Simulation summary

[r2SCAN+rVV10] orthorhombic ReBr2Cl2 (Fdd2): conventional cell volume (Z = 8) = 1012 Å³, volume per atom = 25.30 Å³
[r²SCAN] cubic LiAuAl2 (F-43m): cell volume = 245.6 Å³, number of atoms in the cell = 16
[r²SCAN] cubic ScTiPt2 (Fm-3m): volume of the conventional unit cell = 267.7 Å³, number of formula units Z = 4
[WC] monoclinic Ba4Sr6PdPt (C2/m): unit cell volume (Z = 2) = 1050 Å³
[r²SCAN] trigonal RbHgBiBr6 (P312): unit cell volume = 353.5 Å³, number of atoms in the cell = 9
[PBEsol] cubic GeHfO3 (Pm-3m): unit-cell volume = 67.18 Å³, number of formula units Z = 1
[r2SCAN+U+rVV10] NaCaCrCl6 (P-31c): cell volume = 436.3 Å³, number of atoms in the cell = 18
[HSE06] orthorhombic ordered Ta1.5Nb0.5WPt (Pmm2): volume of the conventional unit cell (8 atoms) = 133.8 Å³
[LAK] tetragonal HfPtPd2 (I4/mmm): volume of the unit cell (8 atoms) = 134.6 Å³
[AM05] monoclinic gallium(III) selenide: conventional cell volume = 502.0 Å³, number of atoms in the cell = 20
[MACE-MPA-0 (machine-learned potential)] cubic Ba2ZrTiO6 (Fm-3m): unit cell volume = 568.7 Å³, number of formula units Z = 4
[PBE] hexagonal RbLiWO4 (P6_3): unit cell volume = 270.1 Å³, number of formula units Z = 2